Cd3BeS4 (space group Pmn21) by r²SCAN => unit cell volume 353.1 Å³, number of atoms in the cell 16
SrPt2InSn (space group P21/m) by r²SCAN => unit cell volume 233.9 Å³, number of formula units Z 2